Simulation summary

At the DFT (r2SCAN) level, Hf2NbC3 (space group P-3m1, no. 164) shows a formation energy per atom of -1.0 eV atom⁻¹. At the DFT (r2SCAN) level, LiBeGe14Bi (space group F-43m, no. 216) shows a formation energy per atom of 0.0 eV atom⁻¹. According to r2SCAN+U+rVV10, Rb2CeCuCl8 (space group P-1, no. 2) has a formation energy per atom of -1.9 eV atom⁻¹. At the DFT (r2SCAN) level, Ca3Pd6In2 (space group Im-3m, no. 229) shows a formation energy per atom of -0.7 eV atom⁻¹. According to TPSS, LaPtP (space group P-6m2) has a formation energy per atom of -1.4 eV atom⁻¹. According to MACE-MPA-0+D3(BJ) (machine-learned potential), Mg2CdSe3 (space group Cc, no. 9) has a formation energy per atom of -1.0 eV atom⁻¹. At the BEEF-vdW level, PdPtZn2 (space group I4/mmm, no. 139) shows a formation energy per atom of -0.6 eV atom⁻¹. At the DFT (r2SCAN) level, a random substitutional alloy of Zr2InN0.5C0.5 (space group P6_3/mmc, no. 194) shows a formation energy per atom of -1.0 eV atom⁻¹. At the hybrid DFT (HSE06) level, Ba8Y4CuMo3O24 (space group I4/m, no. 87) shows a formation energy per atom of -2.8 eV atom⁻¹. At the hybrid DFT (HSE06) level, MoAl4 (space group I4/m, no. 87) shows a formation energy per atom of -0.2 eV atom⁻¹. According to DFT-PBEsol, MgZn4SSe4 (space group R3m) has a formation energy per atom of -0.8 eV atom⁻¹. At the PET-MAD-S 1.6 (machine-learned potential) level, BeHgS2 (space group Pmc21) shows a formation energy per atom of -0.7 eV atom⁻¹. According to DFT (r2SCAN), Ti3In (space group Pm-3m, no. 221) has a formation energy per atom of -0.2 eV atom⁻¹. According to DFT-PBEsol, AgGaSe2 (space group P-4m2, no. 115) has a formation energy per atom of -0.4 eV atom⁻¹. Measurements on AgGaSe2 (I-42d) find a formation enthalpy of -239.4 kJ/mol (298 K, EMF). At the hybrid DFT (HSE06) level, SrCuGe3 (space group I4mm) shows a formation energy per atom of -0.3 eV atom⁻¹. According to DFT (r2SCAN), Li3OCl (space group P63/mmc) has a formation energy per atom of -1.8 eV atom⁻¹.